## BaPtTeO₆ (space group P312)
G0W0+BSE results
refractive index at 589 nm with excitons: 2.011

## Ba₂SrCl₆ (space group P6̄2m), +3% shear strain between [1-100] and [0001]
HSE06+BSE results
refractive index at 589 nm with excitons: 1.963

## YLuO₃ (space group Pnma)
HSE06+BSE results
refractive index at 589 nm with excitons: 2.083

## K₂PdH₆ (space group Fm3̄m)
HSE06+BSE results
refractive index at 589 nm with excitons: 2.007